Computed values

CuAu-ordered AlCuSe2, +1.6% uniaxial strain along [110], other dimensions held by r²SCAN+D3(BJ) -> lowest optical phonon at the zone centre (negative if imaginary) 42.97 cm⁻¹
TaSc2C2 in C2/c by PBEsol -> lowest optical phonon at the zone centre (negative if imaginary) 142.1 cm⁻¹, electron-phonon coupling constant λ 0.221, electrons' mean free path at 300 K 8.242 nm
filled skutterudite Fe4SrP12 by r²SCAN -> colour CIELAB (L*) 72, colour CIELAB (a*) -2, colour CIELAB (b*) -3, colour CIELAB (C*) 3
Al5Ru6W in Cmmm by r²SCAN -> reflectance (450 nm) 51 %, reflectance (550 nm) 43 %, reflectance (633 nm) 41 %, reflectance (650 nm) 40 %
wurtzite ZnO, Li-on-Zn substitution paired with an Al-on-Zn substitution by HSE06 (remark: shallow levels aren't counted) -> only stable charge 0 e
ordered Sr0.5Ca0.5O in I4_1/amd, O-site vacancy, in the growth that favours it most by r²SCAN with HSE06 band edges (remark: further charges may be stable) -> formation energy with Fermi level in mid gap -0.40 eV
La3Cu2Al7 in R-3m by r²SCAN -> plasma frequency 3.48 eV, rms Fermi velocity 4.40 ×10⁵ m/s, resistivity times mean free path 20.5 ×10⁻¹⁶ Ω m², lowest plasma frequency 3.09 eV, highest plasma frequency 3.66 eV, resistivity times mean free path along best axis 18.4 ×10⁻¹⁶ Ω m²
Ag6SbAsS6 in R3 by r²SCAN -> vibrational free energy (50 K) 25 meV/atom, vibrational free energy (100 K) 16 meV/atom, vibrational free energy (200 K) -13 meV/atom, vibrational free energy (298 K) -53 meV/atom, vibrational free energy (600 K) -220 meV/atom, vibrational free energy (1000 K) -499 meV/atom
Pt2Ni3Co2 in C2/m by r²SCAN -> electrons per atom (filled shells, Co 3d) 7.7, band centre from the Fermi level (filled shells, Co 3d) -2.86 eV, electrons per atom (filled shells, Ni 3d) 8.8, band centre from the Fermi level (filled shells, Ni 3d) -2.18 eV, electrons per atom (filled shells, Pt 5d) 9.0, band centre from the Fermi level (filled shells, Pt 5d) -4.07 eV
Zr2GeN4 in Pmma by r²SCAN -> density 5.92 g/cm³, cohesive energy 6.15 eV/atom, states at Fermi level 0.089 per eV per atom
PdIrBa2Ge in P4/nmm by r²SCAN -> quadrupole coupling size (Ge) 8.05 MHz, highest NQR line (Ge) 1.34 MHz
Th2S5 in Pbcn, As-on-S substitution, site 8d at 0.1 0.4 0.15, in the growth that favours it most by r²SCAN with HSE06 band edges (remark: further charges may be stable) -> formation energy with Fermi level at valence band top (charge +3) 0.62 eV, formation energy with Fermi level at valence band top (charge +2) 1.22 eV, formation energy with Fermi level at valence band top (charge +1) 1.59 eV, formation energy with Fermi level at valence band top (charge 0) 2.03 eV, formation energy with Fermi level at valence band top (charge -1) 2.64 eV
ScBa2P2 in Ibam by r²SCAN+rVV10 -> interband ε2 (3 eV) 6.9, interband ε2 (5 eV) 7.5
YAgOTe in P4/nmm, electrons by HSE06+SOC -> Seebeck coefficient at 600 K (doping 1e+18 per cm³) -668 μV/K, Seebeck coefficient at 600 K (doping 1e+19 per cm³) -473 μV/K, Seebeck coefficient at 600 K (doping 1e+20 per cm³) -299 μV/K, Seebeck coefficient at 600 K (doping 1e+21 per cm³) -147 μV/K
MnAg2GeSe4 in Pmn2_1 by r²SCAN+rVV10 -> mean Bader charge (Ag) 0.33 e, mean Bader charge (Mn) 1.13 e, mean Bader charge (Ge) 1.05 e, mean Bader charge (Se) -0.71 e
Mg4P6ON12 in I-43m by r²SCAN -> electron Frohlich coupling 1.36, electron polaron binding 138 meV, electron polaron mass 0.81 m_e, hole Frohlich coupling 3.49
Pd3Fe in Pmmn, spins up-up-down-down by r²SCAN -> magnetic moment 0.0 μB per atom; vs lab value: Pd3Fe (Cu3Au type, Pm-3m): saturation moment per atom = 1 μB (approximate value)
HfZrMoZn in F-43m, (110) surface, 9.3 Å film by PBEsol -> density of states within about 0.2 eV of the Fermi level 0.883 states/eV per atom
Cd2Na2TeO6 in C2/m by r²SCAN -> energy above hull 26 meV/atom, cohesive energy 3.62 eV/atom, density 5.46 g/cm³, formation energy with spin-orbit coupling -1.466 eV/atom
PtMg3Sc3Si2 in P-62m by r²SCAN -> states at the Fermi level per eV per atom of its element (Sc 3d) 0.46, states at the Fermi level per eV per atom of its element (Pt 5d) 0.058, states at the Fermi level per eV per atom of its element (Si 3p) 0.14
TlKRb2Br4 in P2/m by LDA -> lowest optical phonon at the zone centre (negative if imaginary) 28.08 cm⁻¹
IrCsO4 in I4_1/a by r²SCAN -> field gradient Vzz (Cs) -1.85 ×10²¹ V/m², field gradient's asymmetry (Cs) 0.02, quadrupole coupling size (Cs) 0.153 MHz, highest NQR line (Cs) 0.033 MHz, field gradient Vzz (O) 11.6 ×10²¹ V/m², field gradient's asymmetry (O) 0.02
CuLaTe2 in P2_1/c by r²SCAN+rVV10 -> density 6.83 g/cm³, energy above competing phases 45 meV/atom, cohesive energy 4.51 eV/atom
sillenite-type Bi12GeO20, Ge antisite on the Bi site by DD-RSH-CAM -> transition level above valence band (+1/-1) 3.10 eV, transition level below conduction band (+1/-1) 1.17 eV